When I-42d AgInS2(101) on I-42d CdSiAs2(101), fit 2 is calculated with r²SCAN+rVV10, the work of separation W_sep is 0.64 J m-2, the shortest interatomic distance across the interface is 2.55 Å and the interface dipole Δ is 0.91 eV.
We ran r²SCAN+rVV10 on the NiAl(110)/Ta-terminated tungsten carbide-structured TaN(0001) interface and found that its ideal work of separation is 4.67 J m-2, its work of adhesion (capped at twice the metal surface energy) is 4.00 J m-2, its contact angle θ is 0 ° and its interface spacing is 2.26 Å.
When tetragonal CdGeAs₂(100) on top of tetragonal AlInAs₂(001) [zincblende (100)], lattice match 4 is calculated with r²SCAN+rVV10, the work of separation W_sep is 1.80 J m-2, the shortest interatomic distance across the interface is 2.45 Å and the interface dipole Δ is 0.17 eV.
When monoclinic MoO₂(10-1) on top of hexagonal AlN(11-20) is calculated with r²SCAN+rVV10 (remark: this method failed a lab check: work of separation), the ideal work of separation is 2.05 J m-2.
When orthorhombic Ru₄Si₃(010) on top of orthorhombic Pd₂B(101) is calculated with r²SCAN+rVV10, the ideal work of separation is 3.59 J m-2, the shortest interatomic distance across the interface is 2.11 Å and the ΔΦ (Ru₄Si₃ relative to Pd₂B) is -0.346 eV.
When P4/mmm TiAl(001) on Fm-3m ThGe(100) is calculated with r²SCAN+rVV10, the ideal work of separation is 2.88 J m-2, the shortest interatomic distance across the interface is 2.62 Å and the ΔΦ (TiAl relative to ThGe) is 0.76 eV.
We ran r²SCAN+rVV10 on the TiAl(101)/AlN(11−20) interface (remark: this method failed its lab check) and found that its ideal work of separation is 2.32 J m-2, its work of adhesion (capped at twice the metal surface energy) is 2.32 J m-2 and its contact angle θ is 82 °.
When Fm-3m CaS(100) on Pnma Sb2Se3(100) is calculated with r²SCAN+rVV10, the ideal work of separation is 0.322 J m-2, the shortest interatomic distance across the interface is 2.96 Å and the interface dipole Δ is -0.196 eV.
We ran r²SCAN+rVV10 on rhombohedral Ba₃Nb₂O₈(0001) on top of cubic PbS(100) and found that its ideal work of separation is 0.513 J m-2, its shortest interatomic distance across the interface is 2.39 Å and its interface dipole Δ is -2.17 eV.
When orthorhombic Sb₂Se₃(100) on top of tetragonal InGaAs₂(100) [zincblende (110)] is calculated with r²SCAN+rVV10, the ideal work of separation is 0.351 J m-2, the shortest interatomic distance across the interface is 2.82 Å and the interface dipole Δ is -0.419 eV.
When cubic CoSi(100) on top of δ-ZnCl₂(010) is calculated with r²SCAN+rVV10 (remark: this method failed a lab check: work of separation), the ideal work of separation is 0.993 J m-2.
When the V(110)/TiN(110) interface is calculated with r²SCAN+rVV10, the ideal work of separation is 4.47 J m-2, the work of adhesion (capped at twice the metal surface energy) is 4.47 J m-2, the contact angle θ is 58.1 ° and the interface spacing is 1.40 Å.
When cubic SrO(100) on top of cubic BeSe(100) is calculated with r²SCAN+rVV10, the ideal work of separation is 1.74 J m-2, the shortest interatomic distance across the interface is 1.53 Å and the interface dipole Δ is -3.20 eV.
We ran r²SCAN+rVV10 on Fm-3m Au(111) on Pnma PbBr2(100), fit 4 (remark: this method failed a lab check: work of separation) and found that its ideal work of separation is 0.335 J m-2.
We ran r²SCAN+rVV10 on hexagonal Mg(0001) on top of bcc Ta(110) and found that its ideal work of separation is 2.73 J m-2, its shortest interatomic distance across the interface is 2.94 Å and its ΔΦ (Mg relative to Ta) is -1.05 eV.
We ran r²SCAN+rVV10 on cubic InAs(111)A on top of rhombohedral Cs₂O(0001) and found that its ideal work of separation is 0.40 J m-2, its shortest interatomic distance across the interface is 3.99 Å and its interface dipole Δ is 1.66 eV.
When cubic Fe(110) on top of cubic RuSi(110) is calculated with r²SCAN+rVV10 (remark: this method failed a lab check: work of separation), the ideal work of separation is 4.52 J m-2.
We ran r²SCAN+rVV10 on the Co(0001)/HfN(001) interface and found that its ideal work of separation is 3.35 J m-2, its work of adhesion (capped at twice the metal surface energy) is 3.35 J m-2, its contact angle θ is 71.7 ° and its interface spacing is 2.20 Å.
We ran r²SCAN+rVV10 on the Fe(110)/La₂SiO₅(−101) interface (remark: this method failed a lab check: a work of adhesion's change between two substrates) and found that its ideal work of separation is 1.29 J m-2, its work of adhesion (capped at twice the metal surface energy) is 1.29 J m-2 and its contact angle θ is 123 °.
We ran r²SCAN+rVV10 on SiO₂(101) (P4₁2₁2) on top of rhombohedral CaCO₃(10-14) and found that its ideal work of separation is 1.93 J m-2, its shortest interatomic distance across the interface is 1.66 Å and its interface dipole Δ is -0.526 eV.
When the Pb(111)/Ti-terminated Ti₂SnC(0001) interface is calculated with r²SCAN+rVV10, the ideal work of separation is 2.75 J m-2, the work of adhesion (capped at twice the metal surface energy) is 0.93 J m-2, the contact angle θ is 0 ° and the interface spacing is 2.43 Å.
We ran r²SCAN+rVV10 on Pm-3m KMnF3(110) on Imma NiFe2O4(100) [spinel (110)] and found that its ideal work of separation is 1.79 J m-2, its shortest interatomic distance across the interface is 1.94 Å and its interface dipole Δ is -0.46 eV.
When tetragonal GeO₂(101) on top of tetragonal SrAu₂O₄(110) is calculated with r²SCAN+rVV10, the ideal work of separation is 2.06 J m-2, the shortest interatomic distance across the interface is 1.82 Å and the interface dipole Δ is 1.72 eV.
When tetragonal AlInAs₂(100) [zincblende (110)] on top of tetragonal Ba₂ZnN₂(110), lattice match 2 is calculated with r²SCAN+rVV10, the ideal work of separation is 1.18 J m-2, the shortest interatomic distance across the interface is 1.88 Å and the interface dipole Δ is 2.69 eV.